Computed values

* tetragonal Zn₂GeSiP₄ (space group I4̄, no. 82), point defect C_P: r²SCAN with HSE06 band edges transition level above valence band (0/-1) 0.04 eV, transition level below conduction band (0/-1) 1.85 eV
* rhombohedral SrLaSbTe (space group R3m, no. 160), point defect Te_Sb: r²SCAN+rVV10 with HSE06 band edges transition level above valence band (+1/0) 0.90 eV, transition level below conduction band (+1/0) 0.01 eV
* monoclinic AgCdAlTe₃ (space group Cm, no. 8), point defect V_Cd: hybrid DFT (HSE06) (remark: further charges may be stable) transition level above valence band (-1/-2) 0.30 eV, transition level below conduction band (-1/-2) 1.03 eV
* amorphous ZrO2, interstitial Co, mean over sites: hybrid DFT (HSE06) (remark: this method failed its lab check; a learned potential made the glass) transition level above valence band (+3/+2) 1.35 eV, transition level below conduction band (+3/+2) 3.85 eV, transition level above valence band (+2/+1) 3.43 eV, transition level below conduction band (+2/+1) 1.78 eV
* monoclinic AgPO₃ (space group P2₁/c, no. 14), point defect V_Ag: r²SCAN with HSE06 band edges (remark: further charges may be stable) transition level above valence band (0/-1) 1.16 eV, transition level below conduction band (0/-1) 2.66 eV
* orthorhombic Zr₃O₃N₂ (space group Cmcm, no. 63), point defect V_Zr, multiplicity 4, Wyckoff letter c, fractional position 0, 0.19, 0.25: hybrid DFT (HSE06) transition level above valence band (+2/+1) 1.69 eV, transition level below conduction band (+2/+1) 2.39 eV, transition level above valence band (+1/0) 1.93 eV, transition level below conduction band (+1/0) 2.15 eV, transition level above valence band (0/-4) 2.36 eV, transition level below conduction band (0/-4) 1.72 eV
* monoclinic Ag₂Al₂TeS₃ (space group C2, no. 5), point defect Te_Al: r²SCAN with HSE06 band edges transition level above valence band (+1/0) 1.13 eV, transition level below conduction band (+1/0) 1.46 eV, transition level above valence band (0/-1) 1.52 eV, transition level below conduction band (0/-1) 1.07 eV, transition level above valence band (-1/-2) 2.26 eV, transition level below conduction band (-1/-2) 0.33 eV
* ZnTe (space group F-43m), interstitial Zn: r²SCAN+rVV10 with HSE06 band edges transition level above valence band (+2/+1) 0.97 eV, transition level below conduction band (+2/+1) 1.35 eV, transition level above valence band (+1/0) 1.19 eV, transition level below conduction band (+1/0) 1.13 eV
* orthorhombic NaBaP₃O₉ (space group P2₁2₁2₁, no. 19), point defect Ba_Na: hybrid DFT (HSE06) transition level above valence band (+1/-1) 5.34 eV, transition level below conduction band (+1/-1) 2.11 eV
* diamond cubic Si (space group Fd3̄m, no. 227), In_Si–V_Si: hybrid DFT (HSE06) transition level above valence band (+1/0) 0.35 eV, transition level below conduction band (+1/0) 0.79 eV, transition level above valence band (0/-1) 0.60 eV, transition level below conduction band (0/-1) 0.54 eV, transition level above valence band (-1/-2) 1.11 eV, transition level below conduction band (-1/-2) 0.04 eV
* diamond (C), B_C–Mg_C: DFT (r2SCAN) transition level above valence band (+1/0) 0.88 eV, transition level above valence band (0/-1) 1.70 eV, transition level above valence band (-1/-2) 3.49 eV
* wurtzite GaP, point defect Pᵢ: r²SCAN with HSE06 band edges transition level above valence band (+1/0) 0.70 eV, transition level below conduction band (+1/0) 1.46 eV, transition level above valence band (0/-1) 1.16 eV, transition level below conduction band (0/-1) 1.00 eV
* hexagonal PrErH₂Cl₄ (space group P6̄m2, no. 187), point defect Er_Pr: hybrid DFT (HSE06) (remark: 4f levels left out) transition level above valence band (+1/0) 0.78 eV, transition level below conduction band (+1/0) 4.22 eV
* orthorhombic Cu₂CdSnSe₂S₂ (space group Fmm2, no. 42), point defect In_Cd: DD-RSH-CAM transition level above valence band (+1/0) 1.14 eV, transition level below conduction band (+1/0) 0.00 eV
* monoclinic KSi₂P₃ (space group C2/c, no. 15), point defect Si_P, frac. coords [0.13, 0.19, 0.32], Wyckoff symbol 8f: r²SCAN with HSE06 band edges transition level above valence band (+1/0) 0.33 eV, transition level below conduction band (+1/0) 1.36 eV, transition level above valence band (0/-1) 1.03 eV, transition level below conduction band (0/-1) 0.65 eV
* wurtzite GaN (space group P6₃mc, no. 186), Fe_Ga–Si_Ga: DFT (r2SCAN) transition level above valence band (+1/0) 1.95 eV
* orthorhombic BaYAgSe₃ (space group Cmcm, no. 63), point defect Fe_Y: r²SCAN+rVV10 with HSE06 band edges transition level above valence band (0/-1) 0.76 eV, transition level below conduction band (0/-1) 1.31 eV
* monoclinic Ba₂BiSbO₆, point defect La_Ba: r²SCAN with HSE06 band edges transition level above valence band (+1/-1) 2.60 eV
* orthorhombic AgBiSCl₂ (space group Cmcm, no. 63), point defect V_Cl: r²SCAN with HSE06 band edges (remark: further charges may be stable) transition level above valence band (+1/-1) 1.66 eV, transition level below conduction band (+1/-1) 0.30 eV
* triclinic SrBi₆O₄(PO₄)₄ (space group P1̄, no. 2), point defect F_O, Wyck. 2i, x/a = 0.32, y/b = 0.91, z/c = 0.9: hybrid DFT (HSE06) (remark: further charges may be stable) transition level above valence band (+1/-1) 3.75 eV, transition level below conduction band (+1/-1) 1.18 eV
* berlinite (AlPO₄) (space group P3₁21, no. 152), point defect N_O, multiplicity 6, Wyckoff letter c, fractional position 0.16, 0.74, 0.78: hybrid DFT (HSE06) transition level above valence band (+1/0) 1.34 eV, transition level below conduction band (+1/0) 6.37 eV, transition level above valence band (0/-1) 3.66 eV, transition level below conduction band (0/-1) 4.05 eV
* orthorhombic ordered Ba₀.₂₅Sr₀.₇₅O (space group Cmmm, no. 65), vanadium on the Sr site, on the 2b lattice site at 0.5, 0, 0: r²SCAN with HSE06 band edges transition level above valence band (+3/+2) 1.91 eV, transition level below conduction band (+3/+2) 2.26 eV, transition level above valence band (+2/+1) 2.84 eV, transition level above valence band (+1/0) 3.26 eV
* orthorhombic Rb₂CuTaSe₄ (space group Fddd, no. 70), point defect V_Ta: r²SCAN+rVV10 with HSE06 band edges (remark: further charges may be stable) transition level above valence band (-2/-3) 2.82 eV, transition level below conduction band (-2/-3) 0.09 eV
* Mg4ZnO5 (space group C2/m), N on O's site, site 4i at 0.4 0 0.1: hybrid DFT (HSE06) transition level above valence band (+1/0) 0.97 eV, transition level below conduction band (+1/0) 4.43 eV, transition level above valence band (0/-1) 1.90 eV, transition level below conduction band (0/-1) 3.50 eV
* orthorhombic SrAg₂SiS₄ (space group I222, no. 23), point defect V_Si: r²SCAN with HSE06 band edges transition level above valence band (0/-2) 0.33 eV, transition level below conduction band (0/-2) 1.38 eV, transition level above valence band (-2/-4) 1.01 eV, transition level below conduction band (-2/-4) 0.70 eV
* marcasite-type FeSe₂ (space group Pnnm, no. 58), point defect As_Se: r²SCAN with HSE06 band edges (remark: further charges may be stable) transition level above valence band (0/-1) 0.64 eV, transition level below conduction band (0/-1) 0.95 eV
* tetragonal Ta₉VO₂₅ (space group I4̄, no. 82), point defect Si_V: r²SCAN with HSE06 band edges (remark: further charges may be stable) transition level above valence band (0/-1) 0.96 eV, transition level below conduction band (0/-1) 3.09 eV
* hexagonal WMoTe₂Se₂ (space group P6̄m2, no. 187), point defect V_W: DD-RSH-CAM (remark: further charges may be stable) transition level above valence band (-1/-2) 0.74 eV, transition level below conduction band (-1/-2) 0.30 eV
* 2H-WS2 (space group P63/mmc), In on W's site: r²SCAN+rVV10 with HSE06 band edges (remark: further charges may be stable) transition level above valence band (0/-1) 0.44 eV, transition level below conduction band (0/-1) 1.13 eV
* monoclinic TiSnO₄ (space group Cm, no. 8), point defect Hᵢ: DD-RSH-CAM (remark: further charges may be stable) transition level above valence band (+1/0) 3.43 eV
* ordered Hf₀.₅Zr₀.₅O₂ (space group Pc, no. 7), Al_Hf–Al_Hf, modeled as an ordered alloy: PBE0 (remark: the host may rearrange around Al_Hf–Al_Hf(0)) transition level above valence band (0/-2) 2.08 eV
* Zn2TaN3 (space group Cmc21), Ti on Ta's site: hybrid DFT (HSE06) transition level above valence band (+3/-1) 0.52 eV, transition level below conduction band (+3/-1) 2.97 eV